{"formula": "LaTh3Bi4", "sg": "Cmmm", "xc": "r²SCAN+rVV10", "PDOS(EF) of lanthanum 5d orbitals per eV per atom of La": 0.64, "PDOS(EF) of lanthanum 4f orbitals per eV per atom of La": 0.14, "PDOS(EF) of thorium 6d orbitals per eV per atom of Th": 0.83, "PDOS(EF) of thorium 5f orbitals per eV per atom of Th": 0.45, "PDOS(EF) of bismuth 6s orbitals per eV per atom of Bi": 0.005, "PDOS(EF) of bismuth 6p orbitals per eV per atom of Bi": 0.090}
{"formula": "Nb3O7F", "sg": "Cm", "case": "temperature: 300 K", "xc": "DFT-r2SCAN", "median mean free path (MFP) of heat-conducting phonons [nm]": 15, "v_median of heat-carrying phonons [km/s]": 3.3, "median lifetime of heat-carrying phonons [ps]": 3.7}
{"formula": "RhPt2Al4", "sg": "R-3m", "xc": "DFT-r2SCAN", "plasma frequency [eV]": 4.85, "Fermi-surface rms average of vF [×10⁵ m/s]": 10.5, "figure of merit ρ0λ [×10⁻¹⁶ Ω m²]": 22.2, "minimum plasma energy ħω_p [eV]": 3.55, "maximum Drude plasma frequency [eV]": 5.38, "resistivity–mean free path product along the best axis [×10⁻¹⁶ Ω m²]": 17.9}
{"formula": "ScMn2GeC", "sg": "Cmcm", "xc": "DFT-r2SCAN", "plasma frequency [eV]": 2.54, "Fermi-surface rms average of vF [×10⁵ m/s]": 3.06, "figure of merit ρ0λ [×10⁻¹⁶ Ω m²]": 24.9, "minimum plasma energy ħω_p [eV]": 1.36, "maximum Drude plasma frequency [eV]": 3.37, "resistivity–mean free path product along the best axis [×10⁻¹⁶ Ω m²]": 15.8}
{"formula": "Sc2Pd4ZnSn", "sg": "R-3m", "xc": "DFT-r2SCAN", "mean Bader atomic volume of scandium [Å3]": 10.2, "mean Bader atomic volume of palladium [Å3]": 20.0, "mean Bader atomic volume of zinc [Å3]": 13.4, "mean Bader atomic volume of tin [Å3]": 19.3}
{"formula": "ZrNiSn", "sg": "P6_3mc", "xc": "DFT-r2SCAN", "DOS at the Fermi level (SOC included) [per eV per atom]": 0.17}
{"formula": "TiMn", "sg": "Pm-3m", "xc": "r²SCAN+DMFT at 600 K with a fixed double counting", "energy gap of the paramagnetic phase in the DMFT optical-response calculation [eV]": 0.0, "DMFT reflectance at 5000 nm [%]": 95, "DMFT solar absorptance of a flat surface [%]": 39}
{"formula": "CaCuN", "sg": "P4_2/mmc", "case": "free carriers (electrons)", "xc": "r²SCAN+SOC", "remark": "The undoped crystal's own electrons and holes change the coefficient by 10 μV/K or more up to 10¹⁹ per cm³ at 600 K and up to 10²⁰ at 900 K, and the second set's often at heavier doping and lower temperature too. Those values hang on the gap, and on giving electrons and holes the same relaxation time. r2SCAN usually makes a gap too narrow. HSE06 gives these bands a gap of 1.36 eV", "maximum PF/τ at room temperature [×10¹⁰ W/(m K² s)]": 17, "maximum PF/τ at 600 K [×10¹⁰ W/(m K² s)]": 35, "maximum PF/τ at 900 K [×10¹⁰ W/(m K² s)]": 52}
{"formula": "TiSi2-type RuAl2", "xc": "DFT-PBEsol", "remark": "doubtful: the gap is so narrow that the bands may be crossed or inverted", "computed Eg^dir [eV]": 1.204}
{"formula": "B1 MgTe (210)", "xc": "r²SCAN+rVV10", "surface energy σ [J/m²]": 0.53}
{"formula": "La8As3PTe4", "sg": "R-3m", "xc": "r²SCAN+rVV10", "PDOS(EF) of lanthanum 5d orbitals per eV per atom of La": 0.67, "PDOS(EF) of lanthanum 4f orbitals per eV per atom of La": 0.096, "PDOS(EF) of arsenic 4s orbitals per eV per atom of As": 0.002, "PDOS(EF) of arsenic 4p orbitals per eV per atom of As": 0.062, "PDOS(EF) of phosphorus 3p orbitals per eV per atom of P": 0.052, "PDOS(EF) of tellurium 5s orbitals per eV per atom of Te": 0.002}
{"formula": "Sr5Cr3O12F", "sg": "P2_1", "xc": "r²SCAN+U shifted to the HSE06 gap", "computed absorption threshold measured from the band-gap energy [eV]": 0.04, "direct-transition absorption onset at α = 10 × 10⁴ cm⁻¹ [eV]": 4.88, "α_direct at λ = 589 nm [per μm]": 0.00, "theoretical maximum power conversion efficiency of a 0.5 μm thick solar cell from direct absorption [%]": 9.8}
{"formula": "CaHf(BO3)2", "sg": "R-3", "xc": "r²SCAN with independent particles and HSE06's gap, where absorption reaches 1 per μm", "absorption onset (α = 1 μm⁻¹) [eV]": 7.03}
{"formula": "KGd2H2S2 (10-10)", "sg": "P6_3/mmc", "xc": "DFT-r2SCAN", "workfunction [eV]": 2.43}
{"formula": "MnAlSi", "sg": "I4mm", "xc": "DFT-r2SCAN", "volume per atom [Å^3/atom]": 11.9}
{"formula": "TiW2 (001)", "sg": "I4/mmm", "case": "film thickness 9.5 Å", "xc": "DFT (LDA)", "remark": "doubtful: it includes the strain energy of another functional's geometry", "surface energy σ [J/m²]": 4.63}
{"formula": "Si8H3Br3", "sg": "P6_3", "xc": "DFT-r2SCAN", "computed minimum direct band gap [eV]": 2.54}
{"formula": "BaAl2Si2", "sg": "I4/mmm", "xc": "DFT-r2SCAN", "PDOS(EF) of barium 5d orbitals per eV per atom of Ba": 0.16, "PDOS(EF) of aluminum 3p orbitals per eV per atom of Al": 0.21, "PDOS(EF) of silicon 3p orbitals per eV per atom of Si": 0.32}
{"formula": "La2Pd3PtGe4", "sg": "P-4m2", "xc": "DFT-r2SCAN", "real part of the dielectric constant at a wavelength of 633 nm": -2.5, "imaginary part of the relative permittivity at 633 nm": 12}
{"formula": "Ta2NiSi2", "sg": "C2/m", "xc": "DFT-r2SCAN", "spectral reflectance R(λ) at 450 nm [%]": 48, "spectral reflectance R(λ) at 550 nm [%]": 49, "spectral reflectance R(λ) at 633 nm [%]": 50, "spectral reflectance R(λ) at 650 nm [%]": 51}
{"formula": "BaYPt", "sg": "P4/nmm", "xc": "DFT-r2SCAN", "principal EFG component Vzz at the Ba site [×10²¹ V/m²]": -2.83, "Ba quadrupolar asymmetry parameter ηQ": 0.00, "size of the Ba NMR quadrupolar coupling CQ [MHz]": 16.1, "position of the highest-frequency peak in the barium NQR spectrum [MHz]": 8.07, "principal EFG component Vzz at the Y site [×10²¹ V/m²]": 4.80, "Y quadrupolar asymmetry parameter ηQ": 0.00}
{"formula": "RhPdZnSn", "sg": "F-43m", "case": "119Sn Mössbauer spectrum", "xc": "DFT-r2SCAN", "Sn Mössbauer isomer shift with respect to CaSnO3 or SnO2 [mm/s]": 1.28, "tin quadrupole splitting Δ [mm/s]": 0.00}
{"formula": "Li2CoO3", "sg": "C2/m", "xc": "r²SCAN+U", "hole mass 6° off the a-axis [m₀]": 2.4, "effective hole mass parallel to b [m₀]": 3.0, "mh* (6° from c*) [m₀]": 6.8}
{"formula": "Pd4Pt2Cu3", "sg": "C2/m", "xc": "DFT-r2SCAN", "lightness in the CIE L*a*b* color space": 84, "a* coordinate in CIELAB color space": 0.00, "CIELAB b*": 5, "C*": 5}
{"formula": "PrCo2Ge2", "sg": "I4/mmm", "xc": "DFT-r2SCAN", "plasma frequency [eV]": 3.37, "Fermi-surface rms average of vF [×10⁵ m/s]": 3.58, "figure of merit ρ0λ [×10⁻¹⁶ Ω m²]": 16.5, "minimum plasma energy ħω_p [eV]": 3.05, "maximum Drude plasma frequency [eV]": 3.92, "resistivity–mean free path product along the best axis [×10⁻¹⁶ Ω m²]": 12.8}
{"formula": "SrAg2Y", "sg": "Fm-3m", "xc": "rMS-RPBEl", "volume per atom [Å^3/atom]": 26.8}
{"formula": "Ti2Fe2RhIrAl2 (100)", "sg": "P-4m2", "case": "outermost layer TiFeIrAl, subsurface TiFeRhAl, from the bulk band edges", "xc": "DFT-HSE06", "VBM depth below vacuum [eV]": 4.77}
{"formula": "C6H8Br4Hg2N2", "sg": "P-1", "xc": "r²SCAN+D3(BJ)", "ΔEf [eV/atom]": -0.28}
{"formula": "BaSr4In2", "sg": "R-3m", "xc": "DFT-r2SCAN", "G-modulus [GPa]": 11.6, "modulus of elasticity in tension [GPa]": 29.5, "ν": 0.27, "density [g/cm3]": 4.08, "bulk modulus of elasticity [GPa]": 20.8, "universal anisotropy index (5G_V/GR + KV/KR − 6)": 0.29}
{"formula": "MgGe2O5", "sg": "C2/c", "xc": "DFT-r2SCAN", "ΔEf [eV/atom]": -2.06}
{"formula": "PbZrO4", "sg": "I4_1md", "case": "temperature: 300 K", "xc": "DFT-r2SCAN", "50% quantile of the κL-weighted phonon frequency distribution for a 100 nm grain size [cm^-1]": 88, "90% quantile of the κL-weighted phonon frequency distribution for a 100 nm grain size [cm^-1]": 219}
{"formula": "Yb2In3Ga", "sg": "P3m1", "xc": "DFT-r2SCAN", "interband imaginary permittivity ε″ at 3 eV": 18, "interband imaginary permittivity ε″ at 5 eV": 5.0}